Computed values

We ran r2SCAN on orthorhombic BaCaSi (space group Pnma, No. 62) and found that its net moment is 0.00 μB/formula unit.